Calculated properties

orthorhombic SrCoGe₂ (Cmcm)
functional: r²SCAN
logarithmic derivative of the magnetic moment with respect to volume: 8.35
bulk modulus −V(∂P/∂V): 70.1 GPa

Ca8In2Sn (C2/m)
functional: r²SCAN
logarithmic derivative of the magnetic moment with respect to volume: 1.61
bulk modulus −V(∂P/∂V): 26.9 GPa

tetragonal ZrCo₂P₂ (I4/mmm)
functional: r²SCAN
logarithmic derivative of the magnetic moment with respect to volume: 1.53
bulk modulus −V(∂P/∂V): 205 GPa

tetragonal V₄MoMn₅ (P4/mmm)
functional: r²SCAN
logarithmic derivative of the magnetic moment with respect to volume: 2.15
bulk modulus −V(∂P/∂V): 95.8 GPa

Rb3Mn2Cl7 (I4/mmm)
functional: r2SCAN+U+rVV10
logarithmic derivative of the magnetic moment with respect to volume: 0.09
bulk modulus −V(∂P/∂V): 29.0 GPa

La5CoSn (P4/mmm)
functional: r²SCAN
logarithmic derivative of the magnetic moment with respect to volume: 2.20
bulk modulus −V(∂P/∂V): 40.4 GPa

monoclinic Mn₅Si (C2/m)
functional: r²SCAN
logarithmic derivative of the magnetic moment with respect to volume: 1.23
bulk modulus −V(∂P/∂V): 112 GPa

Ba6GeP2 (C2/m)
functional: r2SCAN+rVV10
logarithmic derivative of the magnetic moment with respect to volume: -0.21
bulk modulus −V(∂P/∂V): 20.6 GPa

orthorhombic YMnRu (Imma)
functional: r²SCAN
logarithmic derivative of the magnetic moment with respect to volume: 0.82
bulk modulus −V(∂P/∂V): 111 GPa

monoclinic Ag₂MnV₂Se₆ (C2/m)
functional: r²SCAN
logarithmic derivative of the magnetic moment with respect to volume: 0.07
bulk modulus −V(∂P/∂V): 17.5 GPa

cubic TiMo₃N₄ (Pm3̄m)
functional: r²SCAN
logarithmic derivative of the magnetic moment with respect to volume: 5.26
bulk modulus −V(∂P/∂V): 286 GPa

monoclinic Ba₂Sr₅Ca₃ (C2/m)
functional: r²SCAN
logarithmic derivative of the magnetic moment with respect to volume: 0.14
bulk modulus −V(∂P/∂V): 11.3 GPa